Computed values

## WNb2ThO10 [Cmm2, no. 35]
r2SCAN+rVV10 results
cell volume V: 390.9 Å³
number of atoms in the cell: 28

## YPd6Sb [P4/mmm]
r2SCAN+SOC results
cell volume V (Z = 1): 133.2 Å³

## HgMgLi2Sb2 [P-4m2, no. 115]
r²SCAN results
unit cell volume (6 atoms): 147.6 Å³

## AuHgTlTe2 [P2/c, no. 13]
r2SCAN+rVV10 results
unit cell volume (10 atoms): 314.1 Å³

## Mn3F8 [C2/m]
r2SCAN+U results
unit-cell volume (22 atoms): 295.2 Å³

## CoCrHoSi2 [P4/nmm, no. 129]
r²SCAN results
volume of the conventional unit cell (10 atoms): 154.0 Å³
volume per atom: 15.40 Å³

## Al4NAs3 [Amm2, no. 38]
HSEsol results
unit cell volume (Z = 2): 301.2 Å³

## Sn3PdRh2La2 [Amm2, no. 38]
GGA-PBEsol results
cell volume V: 366.0 Å³
number of formula units Z: 2
volume per atom: 22.88 Å³